First-principles data

Task: estimate the r2SCAN result for NaAlH<sub>3</sub>BP<sub>2</sub>O<sub>10</sub> (C2/c, monoclinic).
Answer: ratio of bulk modulus to shear modulus 1.35, longitudinal wave speed c<sub>L</sub> 7.20 km/s, sound velocity v<sub>T</sub> (shear mode) 4.40 km/s, average elastic wave velocity v<sub>m</sub> 4.86 km/s, Θ<sub>D</sub> 689 K and κ<sub>ph</sub>,min 2.0 W/mK

Task: estimate the r²SCAN+rVV10 result for FeIn<sub>2</sub>O<sub>4</sub>(OH) (P3m1, trigonal).
Answer: cell volume per atom 11.3 Å^3/atom

Task: estimate the r2SCAN result for AgPdIrF<sub>6</sub> (P4<sub>2</sub>nm, tetragonal).
Answer: net magnetization 0.00 μB/atom

Task: estimate the r²SCAN+rVV10 result for CsY<sub>2</sub>AsTe<sub>2</sub> (P-3m1, trigonal).
Answer: K<sub>0</sub> 43 GPa

Q: What does r2SCAN give for In<sub>3</sub>GaAl<sub>2</sub>N<sub>6</sub> (Cm, monoclinic)?
A: The electron effective mass is 0.15 m₀.

Q: What does r2SCAN give for zinc-blende GaSb (F-43m, cubic)?
A: The elastic stiffness coefficient c<sub>33</sub> is 86.4 GPa, the elastic stiffness coefficient c<sub>44</sub> is 43.7 GPa and the elastic stiffness coefficient c<sub>66</sub> is 43.7 GPa.
In the lab, it shows a C44 of 44.8 GPa (302 K, ultrasonic pulse-echo).

Q: What does r2SCAN give for Ir3Ga (I4/mmm)?
A: The K<sub>0</sub> is 304 GPa.

Q: What does r²SCAN+rVV10 shifted to the HSE06 gap give for CsK2ScCl6 (R3)?
A: The direct absorption edge (α = 1 μm⁻¹) is 5.87 eV, the calculated offset of the absorption onset above the band gap is 0.03 eV, the direct absorption edge (α = 10 μm⁻¹) is 5.92 eV, the direct contribution to the absorption coefficient at 589 nm is 0.00 per μm and the theoretical maximum power conversion efficiency of a 0.5 μm thick solar cell from direct absorption is 0.0 %.

Q: What does r2SCAN give for Cu<sub>2</sub>ZnInS<sub>4</sub> (I-42m, tetragonal)?
A: The formation energy from the elements is -0.63 eV/atom.

Task: estimate the r²SCAN with HSE06 band edges result for O-site N (NO) in Zn<sub>2</sub>SiO<sub>4</sub> phase II.
Answer: trap level E<sub>t</sub> − E<sub>v</sub> (0/-) 3.06 eV and trap depth E<sub>c</sub> − E<sub>t</sub> (0/-) 1.68 eV

Q: What does r²SCAN + spin-orbit coupling give for Cs2RbNbTe4 (I-42m)?
A: The Δ<sub>SO</sub> is 0.39 eV, the spin splitting of the valence band is 0.00 meV, the valence-band spin-splitting coefficient α is 0.10 eV Å, the conduction-band spin splitting is 0.00 meV and the spin-splitting strength α in the conduction band is 0.06 eV Å.

Task: estimate the r2SCAN result for Ba<sub>4</sub>PtRe<sub>2</sub>O<sub>12</sub> (C2/m, monoclinic).
Answer: n(Ba 5p) per atom summed over filled states 5.9, mean energy of the filled barium 5p states measured from the valence band edge -11.84 eV, n(Pt 5d) per atom summed over filled states 8.3, mean energy of the filled platinum 5d states measured from the valence band edge -2.26 eV, n(Re 5d) per atom summed over filled states 3.8 and mean energy of the filled rhenium 5d states measured from the valence band edge -6.14 eV

Task: estimate the r2SCAN result for Pt<sub>2</sub>NiGe (I4/mcm, tetragonal).
Answer: n(Pt 5d) per atom summed over filled states 9.0, occupied Pt 5d band centre relative to E<sub>F</sub> -3.98 eV, n(Ni 3d) per atom summed over filled states 8.9, occupied Ni 3d band centre relative to E<sub>F</sub> -1.62 eV, n(Ge 4s) per atom summed over filled states 1.5 and occupied Ge 4s band centre relative to E<sub>F</sub> -9.64 eV

Q: What does r2SCAN give for Y2RuAg (P4/mmm)?
A: The K<sub>0</sub> is 86 GPa.

Task: estimate the r²SCAN+rVV10 result for NaDySe2 (R-3m).
Answer: cell volume per atom 25.0 Å^3/atom

Task: estimate the rev-vdW-DF2 result for HfZr2S6 (C2/m).
Answer: formation energy from the elements -1.72 eV/atom

Task: estimate the HSE06 result for CuHgSCl (010) (Pmma, orthorhombic) (outermost layer CuCl, subsurface HgS, from the bulk band edges).
Answer: CBM depth below vacuum 4.49 eV

Q: What does r2SCAN give for YRu<sub>4</sub>B<sub>4</sub> (I4<sub>1</sub>/acd, tetragonal)?
A: The 4d-projected local density of states at the Fermi level per eV per yttrium atom is 0.55, the 4d-projected local density of states at the Fermi level per eV per ruthenium atom is 1.26 and the 2p-projected local density of states at the Fermi level per eV per boron atom is 0.22.

Q: What does r2SCAN give for SrZr5N7 (Cmcm)?
A: The K<sub>0</sub> is 195 GPa.

Task: estimate the r2SCAN result for a pair made of O-site N and a vacant O site (NO–VO) in bixbyite Sc<sub>2</sub>O<sub>3</sub>.
Answer: metastable trap level E<sub>t</sub> − E<sub>v</sub> (5+/4+) -0.26 eV, metastable trap level E<sub>t</sub> − E<sub>v</sub> (4+/3+) 0.82 eV and metastable trap level E<sub>t</sub> − E<sub>v</sub> (3+/2+) 0.49 eV

Q: What does r2SCAN give for Zr<sub>6</sub>Co<sub>2</sub>Pd (Immm, orthorhombic)?
A: The formation energy from the elements is -0.24 eV/atom.

Q: What does r2SCAN give for Zr<sub>4</sub>Cu<sub>3</sub>P<sub>8</sub> (P-4m2, tetragonal)?
A: The interband ε<sub>2</sub> at 0.5 eV is 31, the interband ε<sub>2</sub> at 0.75 eV is 21, the interband ε<sub>2</sub> at 1 eV is 20, the interband ε<sub>2</sub> at 1.25 eV is 21, the interband ε<sub>2</sub> at 1.5 eV is 24 and the interband ε<sub>2</sub> at 2 eV is 21.

Q: What does r2SCAN give for Sc<sub>3</sub>AuAl<sub>2</sub> (P4/mmm, tetragonal)?
A: The formation energy from the elements is -0.59 eV/atom.

Q: What does r2SCAN give for BaSnF4 (Cmcm)?
A: The ⟨V<sub>Bader</sub>⟩(Ba) is 24.6 Å³, the ⟨V<sub>Bader</sub>⟩(Sn) is 28.1 Å³ and the ⟨V<sub>Bader</sub>⟩(F) is 17.1 Å³.